Simulation summary

Hf₂SiN₄ [Cc]
functional: DFT (PBE)
mean distance d_avg of the 4 nearest atoms from the Hf site: 2.138 Å